DFT results

formula; space group; method; α_sol (flat surface) [%]; Q_LSP (−ε′/ε″) at 633 nm; reflectance (633 nm) [%]; reflectance difference between polarizations at 633 nm [points]; middle principal plasma frequency normalised by the highest
Ta3Si2; P4/mbm; r²SCAN; 42; 0.03; 56; 0; 1